Simulation summary

BaCrF$_6$ (R$\bar{3}$m) (at 8 GPa) was studied in DFT (LDA), where its average DOS within approximately ±0.2 eV of the Fermi level equals 0.845 states/eV per atom, its spin polarization near the Fermi level equals 100 % and its highest spin magnetic moment among all atomic sites equals 1.759 Bohr magnetons. MnAu$_4$ (I4/m) was studied in DFT-r2SCAN, where its PDOS(E$_F$) of manganese 3d orbitals per eV per atom of Mn equals 0.27 and its PDOS(E$_F$) of gold 5d orbitals per eV per atom of Au equals 0.063.